Computed values

Calculations on As on Si's site in SiS2 (P21/c) with r2SCAN+rVV10 with HSE06 band edges yield an unpaired electron count at charge +1 of 0.00, an unpaired electron count at charge 0 of 1 and an unpaired electron count at charge -1 of 0.00. With r2SCAN+rVV10 with HSE06 band edges, we obtain for Co_{Mg} in magnesium cadmium zinc telluride Mg2CdZn2Te5 (I-4m2) an unpaired electron count at charge 0 of 3 and an unpaired electron count at charge -1 of 2. Calculations on Ce_{Li} in rhombohedral LiNbO3 (R3c) with r2SCAN with HSE06 band edges (remark: further charges may be stable) yield an unpaired electron count at charge +3 of 0.00, an unpaired electron count at charge +2 of 1 and an unpaired electron count at charge +1 of 2. Calculations on O_{i} in lanthanum indium oxide La3InO6 (Cmc2_1) with r2SCAN with HSE06 band edges yield an unpaired electron count at charge +2 of 0.00, an unpaired electron count at charge +1 of 1, an unpaired electron count at charge 0 of 0.00 and an unpaired electron count at charge -2 of 0.00.